{"formula": "LiAgP2S6", "sg": "C2/c, #15", "xc": "HSE", "calculated E_gap [eV]": 2.70}